Computed values

Formula & Symmetry & Functional & Remark & Result \\
\hline
B11 TiAg & - & PBE & - & volume of the conventional unit cell (Z = 2) 69.87 Å³ \\
HfPdNi2Ge2 & P4mm & SevenNet-l3i5 (machine-learned potential) & - & volume of the conventional unit cell (Z = 1) 89.30 Å³ \\
monoclinic BiNiO2F & Cc & r2SCAN+rVV10 & - & volume of the conventional unit cell (Z = 4) 250.4 Å³ \\
tetragonal dizirconium silicide (Zr2Si) & I4/mcm & r2SCAN+SOC & - & volume of the conventional unit cell (Z = 4) 232.8 Å³; volume per atom 19.40 Å³ \\
YAuPb & F-43m & r2SCAN+rVV10 & - & volume of the conventional unit cell 309.2 Å³; number of atoms in the cell 12 \\
trigonal Sb2Ge2Te5 & - & rev-vdW-DF2 & - & volume of the conventional unit cell (9 atoms) 271.0 Å³ \\
monoclinic LiCu2As2 & C2/m & r2SCAN+rVV10 & - & volume of the conventional unit cell 161.9 Å³; number of formula units Z 2 \\
chalcopyrite copper aluminum diselenide & - & r²SCAN & - & volume of the conventional unit cell 345.8 Å³; number of atoms in the cell 16 \\
Ba2CeTcO6 & Fm-3m & r²SCAN & - & volume of the conventional unit cell (40 atoms) 608.4 Å³ \\
tetragonal BeZnSi2As4 & I-4 & HSE06 & - & volume of the conventional unit cell 322.6 Å³; number of formula units Z 2 \\
rhombohedral LaLuAu2O6 & R32 & SevenNet-l3i5 (machine-learned potential) & - & volume of the conventional unit cell (hexagonal axes) 407.1 Å³; number of atoms in the cell 30 \\
cubic LiRhS2 & Fd-3m & r2SCANh & - & volume of the conventional unit cell (64 atoms) 1008 Å³ \\
trigonal NiInC & P3m1 & r²SCAN & - & volume of the conventional unit cell 1061 Å³; number of atoms in the cell 72 \\
monoclinic GaAlSSe2 & Cc & r²SCAN & - & volume of the conventional unit cell 484.0 Å³; number of formula units Z 4 \\
orthorhombic Ag8SnSe6 & Pmn21 & LAK & it relaxed far from the starting structure & volume of the conventional unit cell 761.7 Å³; number of formula units Z 2; volume per atom 25.39 Å³ \\
tetragonal HfPtZnCu & I-4m2 & r²SCAN & - & volume of the conventional unit cell (8 atoms) 123.1 Å³; volume per atom 15.39 Å³ \\
NiAs-type manganese antimonide & P63/mmc & MACE-MPA-0 (machine-learned potential) & - & volume of the conventional unit cell 80.74 Å³; number of formula units Z 2; volume per atom 20.19 Å³ \\
monoclinic BaSrPb4Te6 & C2/m & r²SCAN & - & volume of the conventional unit cell 887.8 Å³; number of formula units Z 2 \\
tetragonal PbAl2HfO6 & P4/mmm & SCAN & - & volume of the conventional unit cell (Z = 1) 99.77 Å³ \\
B20 cobalt monosilicide & P213 & LDA & - & volume of the conventional unit cell (Z = 4) 82.86 Å³ \\
KIn2F7 & Cmmm & r²SCAN & - & volume of the conventional unit cell 301.1 Å³; number of atoms in the cell 20; volume per atom 15.05 Å³ \\
monoclinic TlAgFe2Br8 & C2/m & r2SCAN+U+rVV10 & - & volume of the conventional unit cell 771.6 Å³; number of atoms in the cell 24 \\
cubic yttrium pyrosilicate (Y2Si2O7) & Fd-3m & r²SCAN & - & volume of the conventional unit cell 888.7 Å³; number of formula units Z 8; volume per atom 10.10 Å³ \\
Sc3Ga2Al3N8 & Pm & PBEsol & - & volume of the conventional unit cell (16 atoms) 191.2 Å³ \\
ThOI2 & R3m & MACE-MPA-0+D3(BJ) (machine-learned potential) & - & volume of the conventional unit cell (hexagonal axes) 340.3 Å³; number of formula units Z 3; volume per atom 28.36 Å³ \\
cubic Cu2Sn3Pb & Pn-3m & r²SCAN & - & volume of the conventional unit cell 274.4 Å³; number of formula units Z 2; volume per atom 22.87 Å³ \\
tetragonal Ga3Sb2As & I-4m2 & PBE & - & volume of the conventional unit cell (12 atoms) 334.9 Å³ \\
K2PdI6 & P4/mnc & r2SCAN+rVV10 & - & volume of the conventional unit cell (18 atoms) 657.0 Å³ \\
orthorhombic Cs4CuBr3 & Cmmm & PBEsol & - & volume of the conventional unit cell 747.4 Å³; number of atoms in the cell 16 \\
tetragonal Cu2BC2 & I4/mmm & SevenNet-l3i5 (machine-learned potential) & doubtful: it relaxed to a cell whose proportions differ from the given one's by over 8% & volume of the conventional unit cell (Z = 2) 98.02 Å³ \\
Cs2CdGe3S8 & P212121 & PBE & - & volume of the conventional unit cell 1800 Å³; number of atoms in the cell 56; volume per atom 32.14 Å³ \\
tetragonal Pd5Ag & P4/mmm & r²SCAN & - & volume of the conventional unit cell (6 atoms) 91.62 Å³ \\